[PET-OMat-S (machine-learned potential)] Hg2SSe in P3m1, #156: unit cell volume = 115.7 Å³, number of formula units Z = 1, volume per atom = 28.91 Å³